DFT results

Crystal	Space group	Case	Functional	Energy per atom referenced to the R$\bar{3}$m-ordered phase with 40% unlike pairs [meV atom⁻¹]
Pb4S2SeTe	R-3m	R-3m order with 20% unlike pairs	GGA-PBEsol	0.321